Computed values

| Crystal | Space group | Case | Theory | Remark | Result |
|---|---|---|---|---|---|
| As$_4$Se$_3$ | R$\bar{3}$m | holes | r²SCAN + spin-orbit coupling | The undoped crystal's own electrons and holes change the coefficient by 10 μV/K or more up to 10¹⁹ per cm³ at 300 K, up to 10²⁰ at 600 K and up to 10²⁰ at 900 K, and the second set's often at heavier doping and lower temperature too. Those values, of which some even have their sign reversed, hang on the gap, and on giving electrons and holes the same relaxation time. r2SCAN usually makes a gap too narrow. HSE06 gives these bands a gap of 0.14 eV | (PF/τ)_max (300 K) 10 ×10¹⁰ W/(m K² s); (PF/τ)_max (600 K) 13 ×10¹⁰ W/(m K² s); (PF/τ)_max (900 K) 12 ×10¹⁰ W/(m K² s) |
| Ba$_3$Al$_2$P$_4$ | C2/c | electrons | r²SCAN + spin-orbit coupling | - | (PF/τ)_max (300 K) 8.9 ×10¹⁰ W/(m K² s); (PF/τ)_max (600 K) 24 ×10¹⁰ W/(m K² s); (PF/τ)_max (900 K) 33 ×10¹⁰ W/(m K² s) |
| MgZn$_2$F$_6$ | P$\bar{3}$1m | holes | r²SCAN + spin-orbit coupling | - | (PF/τ)_max (300 K) 19 ×10¹⁰ W/(m K² s); (PF/τ)_max (600 K) 30 ×10¹⁰ W/(m K² s); (PF/τ)_max (900 K) 33 ×10¹⁰ W/(m K² s) |
| grumiplucite (Bi$_2$HgS$_4$) | C2/m | electrons | HSE06 + spin-orbit coupling | - | (PF/τ)_max (300 K) 3.6 ×10¹⁰ W/(m K² s); (PF/τ)_max (600 K) 8.9 ×10¹⁰ W/(m K² s); (PF/τ)_max (900 K) 14 ×10¹⁰ W/(m K² s) |
| Y$_2$MgPtO$_6$ | P2$_1$/c | electrons | HSE06 + spin-orbit coupling | - | (PF/τ)_max (300 K) 13 ×10¹⁰ W/(m K² s); (PF/τ)_max (600 K) 24 ×10¹⁰ W/(m K² s); (PF/τ)_max (900 K) 27 ×10¹⁰ W/(m K² s) |
| Mg$_2$SnSiAs$_4$ | I$\bar{4}$ | electrons | r²SCAN + spin-orbit coupling | - | (PF/τ)_max (300 K, abs(S) ≥ 100 μV/K) 8.4 ×10¹⁰ W/(m K² s); (PF/τ)_max (600 K, abs(S) ≥ 100 μV/K) 35 ×10¹⁰ W/(m K² s) |
| Li$_2$SnS$_3$ | C2/c | electrons | r²SCAN + spin-orbit coupling | - | (PF/τ)_max (300 K, abs(S) ≥ 100 μV/K) 8.7 ×10¹⁰ W/(m K² s) |
| Cu$_2$HgSnS$_4$ | Pmn2$_1$ | electrons | r²SCAN + spin-orbit coupling | The undoped crystal's own electrons and holes change the coefficient by 10 μV/K or more up to 10¹⁸ per cm³ at 300 K, up to 10¹⁹ at 600 K and up to 10¹⁹ at 900 K, and the second set's often at heavier doping and lower temperature too. Those values hang on the gap, and on giving electrons and holes the same relaxation time. r2SCAN usually makes a gap too narrow. HSE06 gives these bands a gap of 0.74 eV | (PF/τ)_max (300 K) 0.73 ×10¹⁰ W/(m K² s); (PF/τ)_max (600 K) 2.6 ×10¹⁰ W/(m K² s); (PF/τ)_max (900 K) 5.7 ×10¹⁰ W/(m K² s) |
| NbOBr$_3$ | P$\bar{4}$2$_1$m | electrons | HSE06 + spin-orbit coupling | The electrons are so heavy that they may hop rather than move in bands, which the calculation assumes | (PF/τ)_max (300 K) 5.0 ×10¹⁰ W/(m K² s); (PF/τ)_max (600 K) 8.0 ×10¹⁰ W/(m K² s); (PF/τ)_max (900 K) 11 ×10¹⁰ W/(m K² s) |
| YAlS$_3$ | Pnma | holes | r²SCAN + spin-orbit coupling | - | (PF/τ)_max (300 K) 6.5 ×10¹⁰ W/(m K² s); (PF/τ)_max (600 K) 20 ×10¹⁰ W/(m K² s); (PF/τ)_max (900 K) 32 ×10¹⁰ W/(m K² s) |
| GaAl4P5 | Imm2 | holes | r²SCAN + spin-orbit coupling | - | (PF/τ)_max (300 K) 19 ×10¹⁰ W/(m K² s); (PF/τ)_max (600 K) 49 ×10¹⁰ W/(m K² s); (PF/τ)_max (900 K) 84 ×10¹⁰ W/(m K² s) |
| chalcopyrite ZnSiP2 | I-42d | electrons | HSE06 + spin-orbit coupling | - | (PF/τ)_max (300 K) 11 ×10¹⁰ W/(m K² s); (PF/τ)_max (600 K) 32 ×10¹⁰ W/(m K² s); (PF/τ)_max (900 K) 59 ×10¹⁰ W/(m K² s) |
| CaSnTeO6 | P-31c | holes | r²SCAN + spin-orbit coupling | The holes are so heavy that they may hop rather than move in bands, which the calculation assumes | (PF/τ)_max (300 K) 12 ×10¹⁰ W/(m K² s); (PF/τ)_max (600 K) 16 ×10¹⁰ W/(m K² s) |
| CaVSbO$_6$ | P$\bar{3}$1c | holes | HSE06 + spin-orbit coupling | - | (PF/τ)_max (300 K) 22 ×10¹⁰ W/(m K² s); (PF/τ)_max (600 K) 25 ×10¹⁰ W/(m K² s); (PF/τ)_max (900 K) 24 ×10¹⁰ W/(m K² s) |
| Ca$_3$CrN$_4$ | Pnma | electrons | HSE06 + spin-orbit coupling | - | (PF/τ)_max (300 K) 5.6 ×10¹⁰ W/(m K² s); (PF/τ)_max (600 K) 15 ×10¹⁰ W/(m K² s); (PF/τ)_max (900 K) 22 ×10¹⁰ W/(m K² s) |
| Cu$_3$PSe$_4$ | I$\bar{4}$2m | electrons | HSE06 + spin-orbit coupling | - | (PF/τ)_max (300 K) 6.1 ×10¹⁰ W/(m K² s); (PF/τ)_max (600 K) 16 ×10¹⁰ W/(m K² s); (PF/τ)_max (900 K) 29 ×10¹⁰ W/(m K² s) |